{"formula": "Bi4O4Se3", "sg": "Amm2", "case": "In on Bi's site", "xc": "r2SCAN, against HSE06's band edges", "acceptor transition level relative to the valence band maximum [eV]": 1.08, "energy separation between the deepest defect level and the nearest band edge [eV]": 0.15, "defect-related photoluminescence (PL) peak energy [eV]": 0.15, "classical barrier for nonradiative carrier capture [eV]": 0.01}
{"formula": "InGa7Sb8", "sg": "F-43m", "case": "Co on Ga's site", "xc": "r2SCAN+rVV10, against HSE06's band edges", "acceptor transition level relative to the valence band maximum [eV]": 0.11, "energy separation between the deepest defect level and the nearest band edge [eV]": 0.11}
{"formula": "ordered AlSb0.75As0.25", "sg": "P-43m", "case": "substitutional Zn impurity at the Al site", "xc": "r2SCAN+rVV10, against HSE06's band edges", "acceptor transition level relative to the valence band maximum [eV]": 0.13, "energy separation between the deepest defect level and the nearest band edge [eV]": 0.13}